Simulation summary

Within HISS, La3Cd2 (I4/mmm, No. 139) is found to have a unit-cell volume of 330.3 Å³ and a number of atoms in the cell of 10.
Ba3SiSe4O (R3m, No. 160) was studied in PBEsol, where its unit-cell volume (hexagonal axes) equals 798.0 Å³ and its number of atoms in the cell equals 27.
Within MACE-MPA-0 (machine-learned potential), Cu3Zn (R-3m, No. 166) is found to have a unit-cell volume (hexagonal axes) of 150.9 Å³ and a number of formula units Z of 3.
Within r2SCAN+rVV10, LiAgHgBr4 (Imma) is found to have a unit-cell volume (28 atoms) of 760.2 Å³.